{"formula": "orthorhombic AgZnPS4", "sg": "Pna2_1, orthorhombic", "xc": "r²SCAN", "mean energy of the filled sulfur 3p states measured from the valence band edge [eV]": -2.88}
{"formula": "tetragonal Cu2AlBSe4", "sg": "I-4, tetragonal", "case": "gap: own, wavelength: 589, thickness: 500", "xc": "r2SCAN with independent particles and r2SCANh's gap, at 589 nm", "sub-direct-gap refractive index n(589 nm)": 2.88, "Δn at 589 nm (for hν < direct E_g)": 0.008}